Calculated properties

IrRu (Pmma)
functional: PBEsol+DMFT
Sommerfeld coefficient γ: 4.512 mJ/(mol K²)

TiCo2Al2 (R3m)
functional: PBEsol+DMFT
Sommerfeld coefficient γ: 24.555 mJ/(mol K²)